crystal, space group, system, method, result, measured
chromium(III) oxychloride, -, "sheet, uniaxial strain εyy = +1%, y in-plane and ⊥ shortest lattice vector", PBEsol+U, electron affinity 5.2 eV, -
α-PbO2-type magnesium fluoride, -, -, r2SCAN, gap slope with pressure 69.4 meV/GPa; theoretical gap slope with log volume -7.01 eV; theoretical least direct gap slope with log volume -7.01 eV; hydrostatic bulk modulus 101 GPa, bulk modulus 69 GPa (α-PbO2 type)
NaEuCl4, P2/c, -, HSE06, theoretical band gap 2.0 eV, -
Nb3Ru3Ge2Si, P31m, -, r2SCAN, quadrupole coupling size (Ru) 30.8 MHz; highest NQR line (Ru) 9.18 MHz; field gradient Vzz (Ge) 0.28 ×10²¹ V/m²; field gradient's asymmetry (Ge) 0.00; quadrupole coupling size (Ge) 1.33 MHz; highest NQR line (Ge) 0.222 MHz, -